DFT results

1. Cs8Au3Br4F (R-3m): r2SCAN+rVV10 distance to the convex hull 97 meV per atom, cohesive energy per atom 2.95 eV/atom, calculated density 4.74 g cm⁻³, DFT+SOC formation energy -1.393 eV/atom
2. NbSiV<sub>2</sub> (Cmcm): r²SCAN reflectivity at 450 nm 51 %, reflectivity at 550 nm 53 %, reflectivity at 633 nm 55 %, reflectivity at 650 nm 55 %
3. amorphous Al2Hf2O7 on InGaAs2: r2SCAN with hybrid band edges, after melting in r2SCAN (remark: this method failed its lab check) electron tunneling barrier 3.178 eV, hole tunneling barrier 2.944 eV
4. AlBaGa<sub>2</sub>Zn (I-4m2), +2% axial strain in the [001] direction: HSE03+SOC D(E) averaged from about 0.2 eV below to about 0.2 eV above E<sub>F</sub> 0.277 states/eV per atom, strain energy per atom 1.960 meV per atom, axial stress under uniaxial loading (tensile positive) 1.366 GPa